Simulation summary

Within GGA-PBEsol, Sc2TiB6 (R-3m) is found to have a compression modulus of 220 GPa.